Calculated properties

Q: What does r²SCAN give for Zn3Ba2Se5 (Pca2_1, No. 29)?
A: The density is 5.03 g/cm³, the energy above competing phases is 30 meV/atom and the cohesive energy is 3.55 eV/atom.

Task: estimate the r²SCAN result for Rh2AlB2 (I4/mmm).
Answer: density 7.696 g/cm³, mean distance to the nearest neighbour 2.228 Å, lattice constant a 2.986 Å, lattice constant c 12.32 Å and mean distance from the Al site to its 8 nearest neighbours 2.602 Å

Q: What does r²SCAN+rVV10 give for HfSbSiSe6 (P2_1/c, No. 14)?
A: The density is 5.67 g/cm³, the energy above competing phases is 27 meV/atom, the cohesive energy is 4.13 eV/atom and the states at Fermi level is 0.13 per eV per atom.

Task: estimate the r²SCAN result for Ti4CAs2 (Pbam).
Answer: density 5.48 g/cm³

Q: What does r²SCAN+rVV10 give for amorphous titanium niobium lead oxide (Ti0.74Nb0.2Pb0.06O2.04) (remark: a learned potential made the glass)?
A: The density is 4.49 g/cm³.

Q: What does r²SCAN give for GaFeMnTi (P-43m, No. 215) (remark: doubtful)?
A: The density is 6.918 g/cm³, the mean distance to the nearest neighbour is 2.575 Å, the lattice constant a is 6.030 Å and the mean distance from the Ti site to its 8 nearest neighbours is 2.612 Å.

Q: What does r²SCAN+rVV10 give for Bi2PbO4 (C2/m, No. 12)?
A: The density is 9.07 g/cm³, the energy above competing phases is 139 meV/atom and the cohesive energy is 3.98 eV/atom.

Q: What does r²SCAN give for ZnIr4Y5 (P4/mmm, No. 123)?
A: The density is 10.4 g/cm³.